{"formula": "ordered AuGa0.5Al0.5", "sg": "R3m", "xc": "DFT-r2SCAN", "R at λ = 450 nm [%]": 72, "R at λ = 550 nm [%]": 76, "R at λ = 633 nm [%]": 79, "R at λ = 650 nm [%]": 79}
{"formula": "YInSn2", "sg": "P4/mmm", "xc": "DFT-r2SCAN", "R at λ = 450 nm [%]": 68, "R at λ = 550 nm [%]": 71, "R at λ = 633 nm [%]": 73, "R at λ = 650 nm [%]": 74}
{"formula": "Pt3Rh4Ru2", "sg": "C2/m", "xc": "DFT-r2SCAN", "R at λ = 450 nm [%]": 76, "R at λ = 550 nm [%]": 79, "R at λ = 633 nm [%]": 80, "R at λ = 650 nm [%]": 80}
{"formula": "Ga3Cu4PdY2", "sg": "P-4m2", "xc": "DFT-r2SCAN", "R at λ = 450 nm [%]": 46, "R at λ = 550 nm [%]": 61, "R at λ = 633 nm [%]": 73, "R at λ = 650 nm [%]": 75}
{"formula": "In3Cu2Ca", "sg": "Cmcm", "xc": "DFT-r2SCAN", "R at λ = 450 nm [%]": 68, "R at λ = 550 nm [%]": 68, "R at λ = 633 nm [%]": 66, "R at λ = 650 nm [%]": 66}
{"formula": "PdCa4", "sg": "Ibam", "xc": "DFT-r2SCAN", "R at λ = 450 nm [%]": 55, "R at λ = 550 nm [%]": 73, "R at λ = 633 nm [%]": 79, "R at λ = 650 nm [%]": 80}
{"formula": "LaMgCuAg", "sg": "F-43m", "xc": "DFT-r2SCAN", "R at λ = 450 nm [%]": 47, "R at λ = 550 nm [%]": 57, "R at λ = 633 nm [%]": 63, "R at λ = 650 nm [%]": 62}
{"formula": "AgTi4N2", "sg": "Cmcm", "xc": "DFT-r2SCAN", "R at λ = 450 nm [%]": 49, "R at λ = 550 nm [%]": 51, "R at λ = 633 nm [%]": 53, "R at λ = 650 nm [%]": 53}